We ran r²SCAN + SOC on Ta3AlC2 MAX phase (remark: The undoped crystal's own electrons and holes change the coefficient by 10 μV/K or more up to 10²⁰ per cm³ at 300 K, up to 10²¹ at 600 K and up to 10²¹ at 900 K, and the second set's often at heavier doping and lower temperature too. Those values, of which some even have their sign reversed, hang on the overlap, and on giving electrons and holes the same relaxation time. r2SCAN can close a real gap. HSE06 gives these bands no gap) and found that its conductivity-to-relaxation-time ratio (undoped, a direction, 300 K) is 35 ×10¹⁸ per Ω m s, its conductivity-to-relaxation-time ratio (undoped, a direction, 600 K) is 45 ×10¹⁸ per Ω m s and its conductivity-to-relaxation-time ratio (undoped, a direction, 900 K) is 59 ×10¹⁸ per Ω m s.
We ran HSE06 + SOC on HfS2 (R-3m) and found that its conductivity-to-relaxation-time ratio (undoped, a direction, 900 K) is 0.00038 ×10¹⁸ per Ω m s and its intrinsic c-axis conductivity normalised by the relaxation time τ at 900 K is 0.00029 ×10¹⁸ per Ω m s.
When ordered Hg0.5Zn0.5Te (Pmn21) is calculated with r²SCAN + SOC (remark: The undoped crystal's own electrons and holes change the coefficient by 10 μV/K or more up to 10¹⁸ per cm³ at 600 K and up to 10¹⁹ at 900 K, and the second set's often at heavier doping and lower temperature too. Those values, of which some even have their sign reversed, hang on the gap, and on giving electrons and holes the same relaxation time. r2SCAN usually makes a gap too narrow. HSE06 gives these bands a gap of 0.69 eV), the intrinsic c-axis conductivity normalised by the relaxation time τ at 600 K is 0.10 ×10¹⁸ per Ω m s and the intrinsic c-axis conductivity normalised by the relaxation time τ at 900 K is 0.47 ×10¹⁸ per Ω m s.
When Cu2CdSiSe4 (Pmn21) is calculated with HSE06 + SOC, the undoped electrical conductivity over relaxation time at 900 K is 0.00034 ×10¹⁸ per Ω m s.
When MgZn4O5 (P3m1) is calculated with r²SCAN + SOC, the undoped electrical conductivity over relaxation time at 900 K is 0.00076 ×10¹⁸ per Ω m s.
When Ag2MgGeSe4 (I-4) is calculated with HSE06 + SOC, the conductivity-to-relaxation-time ratio (undoped, a direction, 900 K) is 0.00040 ×10¹⁸ per Ω m s and the intrinsic c-axis conductivity normalised by the relaxation time τ at 900 K is 0.00041 ×10¹⁸ per Ω m s.
We ran HSE06 + SOC on ordered Cd0.5Zn0.5Te (Cm) and found that its undoped electrical conductivity over relaxation time at 900 K is 0.00021 ×10¹⁸ per Ω m s.
We ran r²SCAN + SOC on LaAuSn (P63mc) (remark: The undoped crystal's own electrons and holes change the coefficient by 10 μV/K or more up to 10²⁰ per cm³ at 300 K, up to 10²⁰ at 600 K and up to 10²⁰ at 900 K, and the second set's often at heavier doping and lower temperature too. Those values, of which some even have their sign reversed, hang on the overlap, and on giving electrons and holes the same relaxation time. r2SCAN can close a real gap) and found that its conductivity-to-relaxation-time ratio (undoped, a direction, 300 K) is 17 ×10¹⁸ per Ω m s, its conductivity-to-relaxation-time ratio (undoped, a direction, 600 K) is 21 ×10¹⁸ per Ω m s, its conductivity-to-relaxation-time ratio (undoped, a direction, 900 K) is 27 ×10¹⁸ per Ω m s, its intrinsic c-axis conductivity normalised by the relaxation time τ at 300 K is 6.2 ×10¹⁸ per Ω m s, its intrinsic c-axis conductivity normalised by the relaxation time τ at 600 K is 11 ×10¹⁸ per Ω m s and its intrinsic c-axis conductivity normalised by the relaxation time τ at 900 K is 18 ×10¹⁸ per Ω m s.
We ran r²SCAN + SOC on ZrOsSi (Pnma) (remark: The undoped crystal's own electrons and holes change the coefficient by 10 μV/K or more up to 10²⁰ per cm³ at 300 K, up to 10²¹ at 600 K and up to 10²¹ at 900 K, and the second set's often at heavier doping and lower temperature too. Those values, of which some even have their sign reversed, hang on the overlap, and on giving electrons and holes the same relaxation time. HSE06 gives these bands a gap of 0.02 eV) and found that its conductivity-to-relaxation-time ratio (undoped, a direction, 300 K) is 11 ×10¹⁸ per Ω m s, its conductivity-to-relaxation-time ratio (undoped, a direction, 600 K) is 21 ×10¹⁸ per Ω m s, its conductivity-to-relaxation-time ratio (undoped, a direction, 900 K) is 34 ×10¹⁸ per Ω m s, its intrinsic electrical conductivity in the b direction divided by the relaxation time at 300 K is 10 ×10¹⁸ per Ω m s, its intrinsic electrical conductivity in the b direction divided by the relaxation time at 600 K is 21 ×10¹⁸ per Ω m s and its intrinsic electrical conductivity in the b direction divided by the relaxation time at 900 K is 34 ×10¹⁸ per Ω m s.
We ran r²SCAN + SOC on MgHfN2 (R-3m) and found that its undoped electrical conductivity over relaxation time at 900 K is 0.00092 ×10¹⁸ per Ω m s.
We ran HSE06 + SOC on Cu4TiTe4 (I-42m) and found that its conductivity-to-relaxation-time ratio (undoped, a direction, 900 K) is 0.0011 ×10¹⁸ per Ω m s and its intrinsic c-axis conductivity normalised by the relaxation time τ at 900 K is 0.0010 ×10¹⁸ per Ω m s.
When CdIn2GeAs4 (I-42m) is calculated with HSE06 + SOC, the conductivity-to-relaxation-time ratio (undoped, a direction, 300 K) is 0.00014 ×10¹⁸ per Ω m s, the conductivity-to-relaxation-time ratio (undoped, a direction, 600 K) is 0.033 ×10¹⁸ per Ω m s, the conductivity-to-relaxation-time ratio (undoped, a direction, 900 K) is 0.25 ×10¹⁸ per Ω m s, the intrinsic c-axis conductivity normalised by the relaxation time τ at 300 K is 0.00017 ×10¹⁸ per Ω m s, the intrinsic c-axis conductivity normalised by the relaxation time τ at 600 K is 0.037 ×10¹⁸ per Ω m s and the intrinsic c-axis conductivity normalised by the relaxation time τ at 900 K is 0.28 ×10¹⁸ per Ω m s.
When HfZr2Se6 (P-3m1) is calculated with HSE06 + SOC, the undoped electrical conductivity over relaxation time at 600 K is 0.0038 ×10¹⁸ per Ω m s and the undoped electrical conductivity over relaxation time at 900 K is 0.098 ×10¹⁸ per Ω m s.
When Ba2MgBiSb (Cmc21) is calculated with HSE06 + SOC, the conductivity-to-relaxation-time ratio (undoped, a direction, 600 K) is 0.0020 ×10¹⁸ per Ω m s, the conductivity-to-relaxation-time ratio (undoped, a direction, 900 K) is 0.055 ×10¹⁸ per Ω m s, the intrinsic electrical conductivity in the b direction divided by the relaxation time at 600 K is 0.00077 ×10¹⁸ per Ω m s, the intrinsic electrical conductivity in the b direction divided by the relaxation time at 900 K is 0.019 ×10¹⁸ per Ω m s, the intrinsic c-axis conductivity normalised by the relaxation time τ at 600 K is 0.00068 ×10¹⁸ per Ω m s and the intrinsic c-axis conductivity normalised by the relaxation time τ at 900 K is 0.020 ×10¹⁸ per Ω m s.
We ran r²SCAN + SOC on Na5NpO6 (C2/m) (remark: The undoped crystal's own electrons and holes change the coefficient by 10 μV/K or more up to 10¹⁹ per cm³ at 900 K, and the second set's often at heavier doping and lower temperature too. Those values hang on the gap, and on giving electrons and holes the same relaxation time. r2SCAN usually makes a gap too narrow. HSE06 gives these bands a gap of 2.94 eV; The holes are so heavy that they may hop rather than move in bands, which the calculation assumes) and found that its undoped electrical conductivity over relaxation time at 600 K is 6.9e-05 ×10¹⁸ per Ω m s and its undoped electrical conductivity over relaxation time at 900 K is 0.0032 ×10¹⁸ per Ω m s.
We ran r²SCAN + SOC on PtGeS3 (C2/m) and found that its conductivity-to-relaxation-time ratio (undoped, most conductive direction, 900 K) is 0.0021 ×10¹⁸ per Ω m s and its undoped σ/τ along the second-best conducting axis at 900 K is 0.0015 ×10¹⁸ per Ω m s.
When SiAsS3 (C2/m) is calculated with r²SCAN + SOC, the undoped electrical conductivity over relaxation time at 900 K is 8e-05 ×10¹⁸ per Ω m s.
We ran HSE06 + SOC on HfAuGa (P-6m2) and found that its undoped electrical conductivity over relaxation time at 300 K is 110 ×10¹⁸ per Ω m s, its undoped electrical conductivity over relaxation time at 600 K is 110 ×10¹⁸ per Ω m s and its undoped electrical conductivity over relaxation time at 900 K is 120 ×10¹⁸ per Ω m s.
When In3SbS6 (P21/m) is calculated with r²SCAN + SOC, the conductivity-to-relaxation-time ratio (undoped, most conductive direction, 900 K) is 0.00027 ×10¹⁸ per Ω m s, the undoped σ/τ along the second-best conducting axis at 900 K is 9.3e-05 ×10¹⁸ per Ω m s and the undoped electrical conductivity over relaxation time along the third principal axis at 900 K is 8.7e-05 ×10¹⁸ per Ω m s.
We ran HSE06 + SOC on SrZnSn (P63/mmc) and found that its conductivity-to-relaxation-time ratio (undoped, a direction, 300 K) is 20 ×10¹⁸ per Ω m s, its conductivity-to-relaxation-time ratio (undoped, a direction, 600 K) is 26 ×10¹⁸ per Ω m s, its conductivity-to-relaxation-time ratio (undoped, a direction, 900 K) is 34 ×10¹⁸ per Ω m s, its intrinsic c-axis conductivity normalised by the relaxation time τ at 300 K is 8.4 ×10¹⁸ per Ω m s, its intrinsic c-axis conductivity normalised by the relaxation time τ at 600 K is 10 ×10¹⁸ per Ω m s and its intrinsic c-axis conductivity normalised by the relaxation time τ at 900 K is 12 ×10¹⁸ per Ω m s.
We ran HSE06 + SOC on HfPtGe (Pnma) and found that its intrinsic c-axis conductivity normalised by the relaxation time τ at 300 K is 7.2 ×10¹⁸ per Ω m s, its intrinsic c-axis conductivity normalised by the relaxation time τ at 600 K is 12 ×10¹⁸ per Ω m s and its intrinsic c-axis conductivity normalised by the relaxation time τ at 900 K is 18 ×10¹⁸ per Ω m s.
When ordered CdTe0.5Se0.5 (P-4m2) is calculated with r²SCAN + SOC (remark: The undoped crystal's own electrons and holes change the coefficient by 10 μV/K or more up to 10¹⁸ per cm³ at 900 K, and the second set's often at heavier doping and lower temperature too. Those values hang on the gap, and on giving electrons and holes the same relaxation time. r2SCAN usually makes a gap too narrow. HSE06 gives these bands a gap of 1.11 eV), the conductivity-to-relaxation-time ratio (undoped, a direction, 600 K) is 0.0019 ×10¹⁸ per Ω m s, the conductivity-to-relaxation-time ratio (undoped, a direction, 900 K) is 0.042 ×10¹⁸ per Ω m s, the intrinsic c-axis conductivity normalised by the relaxation time τ at 600 K is 0.0019 ×10¹⁸ per Ω m s and the intrinsic c-axis conductivity normalised by the relaxation time τ at 900 K is 0.042 ×10¹⁸ per Ω m s.
We ran HSE06 + SOC on chalcopyrite GaSb0.5As0.5 and found that its undoped electrical conductivity over relaxation time at 600 K is 0.00020 ×10¹⁸ per Ω m s and its undoped electrical conductivity over relaxation time at 900 K is 0.010 ×10¹⁸ per Ω m s.
When Ag2TiO3 (C2/c) is calculated with r²SCAN + SOC, the undoped electrical conductivity over relaxation time at 900 K is 0.00047 ×10¹⁸ per Ω m s.
We ran HSE06 + SOC on LaPdScSe3 (P21/m) and found that its undoped electrical conductivity over relaxation time along the third principal axis at 300 K is 0.0059 ×10¹⁸ per Ω m s, its undoped electrical conductivity over relaxation time along the third principal axis at 600 K is 0.10 ×10¹⁸ per Ω m s and its undoped electrical conductivity over relaxation time along the third principal axis at 900 K is 0.30 ×10¹⁸ per Ω m s.
When AgMgGaTe3 (Cm) is calculated with r²SCAN + SOC (remark: The undoped crystal's own electrons and holes change the coefficient by 10 μV/K or more up to 10¹⁸ per cm³ at 600 K and up to 10¹⁹ at 900 K, and the second set's often at heavier doping and lower temperature too. Those values, of which some even have their sign reversed, hang on the gap, and on giving electrons and holes the same relaxation time. r2SCAN usually makes a gap too narrow. HSE06 gives these bands a gap of 0.97 eV), the conductivity-to-relaxation-time ratio (undoped, most conductive direction, 300 K) is 5.3e-05 ×10¹⁸ per Ω m s, the conductivity-to-relaxation-time ratio (undoped, most conductive direction, 600 K) is 0.052 ×10¹⁸ per Ω m s, the conductivity-to-relaxation-time ratio (undoped, most conductive direction, 900 K) is 0.67 ×10¹⁸ per Ω m s, the undoped σ/τ along the second-best conducting axis at 300 K is 1.8e-05 ×10¹⁸ per Ω m s, the undoped σ/τ along the second-best conducting axis at 600 K is 0.015 ×10¹⁸ per Ω m s and the undoped σ/τ along the second-best conducting axis at 900 K is 0.16 ×10¹⁸ per Ω m s.
We ran HSE06 + SOC on Bi2SeS2 (R-3m) and found that its conductivity-to-relaxation-time ratio (undoped, a direction, 300 K) is 1.3e-05 ×10¹⁸ per Ω m s, its conductivity-to-relaxation-time ratio (undoped, a direction, 600 K) is 0.021 ×10¹⁸ per Ω m s, its conductivity-to-relaxation-time ratio (undoped, a direction, 900 K) is 0.32 ×10¹⁸ per Ω m s, its intrinsic c-axis conductivity normalised by the relaxation time τ at 300 K is 2.9e-06 ×10¹⁸ per Ω m s, its intrinsic c-axis conductivity normalised by the relaxation time τ at 600 K is 0.0049 ×10¹⁸ per Ω m s and its intrinsic c-axis conductivity normalised by the relaxation time τ at 900 K is 0.070 ×10¹⁸ per Ω m s.
When rhombohedral BiI3 (R-3) is calculated with HSE06 + SOC, the conductivity-to-relaxation-time ratio (undoped, a direction, 900 K) is 0.00022 ×10¹⁸ per Ω m s and the intrinsic c-axis conductivity normalised by the relaxation time τ at 900 K is 7.3e-05 ×10¹⁸ per Ω m s.
When CuGePS (R3m) is calculated with HSE06 + SOC, the undoped electrical conductivity over relaxation time at 300 K is 1.5e-05 ×10¹⁸ per Ω m s, the undoped electrical conductivity over relaxation time at 600 K is 0.022 ×10¹⁸ per Ω m s and the undoped electrical conductivity over relaxation time at 900 K is 0.31 ×10¹⁸ per Ω m s.
When IrPTe (Pbca) is calculated with r²SCAN + SOC (remark: The undoped crystal's own electrons and holes change the coefficient by 10 μV/K or more up to 10¹⁸ per cm³ at 900 K, and the second set's often at heavier doping and lower temperature too. Those values hang on the gap, and on giving electrons and holes the same relaxation time. r2SCAN usually makes a gap too narrow. HSE06 gives these bands a gap of 1.54 eV), the conductivity-to-relaxation-time ratio (undoped, a direction, 600 K) is 0.00022 ×10¹⁸ per Ω m s, the conductivity-to-relaxation-time ratio (undoped, a direction, 900 K) is 0.012 ×10¹⁸ per Ω m s, the intrinsic electrical conductivity in the b direction divided by the relaxation time at 600 K is 0.00019 ×10¹⁸ per Ω m s, the intrinsic electrical conductivity in the b direction divided by the relaxation time at 900 K is 0.011 ×10¹⁸ per Ω m s, the intrinsic c-axis conductivity normalised by the relaxation time τ at 600 K is 0.00052 ×10¹⁸ per Ω m s and the intrinsic c-axis conductivity normalised by the relaxation time τ at 900 K is 0.029 ×10¹⁸ per Ω m s.
We ran HSE06 + SOC on PdTeI2 (P-1) and found that its undoped electrical conductivity over relaxation time at 300 K is 0.00016 ×10¹⁸ per Ω m s, its undoped electrical conductivity over relaxation time at 600 K is 0.050 ×10¹⁸ per Ω m s and its undoped electrical conductivity over relaxation time at 900 K is 0.46 ×10¹⁸ per Ω m s.
We ran r²SCAN + SOC on Rb2S3 (Cmc21) and found that its conductivity-to-relaxation-time ratio (undoped, a direction, 900 K) is 0.0013 ×10¹⁸ per Ω m s, its intrinsic electrical conductivity in the b direction divided by the relaxation time at 900 K is 0.00010 ×10¹⁸ per Ω m s and its intrinsic c-axis conductivity normalised by the relaxation time τ at 900 K is 0.00066 ×10¹⁸ per Ω m s.